formula & space group & theory & result \\
\hline
Pb2NCl & R-3m & DFT-LDA & unit cell volume (hexagonal axes) 257.5 Å³; number of formula units Z 3 \\
Cd1 In4 O8 Zn1 & F-43m, No. 216 & MACE-MPA-0+D3(BJ) (machine-learned potential) & unit cell volume 761.2 Å³; number of formula units Z 4 \\
MnPt12Ga3 & P4/mmm & r2SCAN meta-GGA & cell volume V (Z = 1) 239.0 Å³; volume per atom 14.94 Å³ \\
As1 Er1 P1 Pd1 & P4/nmm, No. 129 & r2SCAN meta-GGA & unit cell volume (8 atoms) 147.4 Å³; volume per atom 18.42 Å³ \\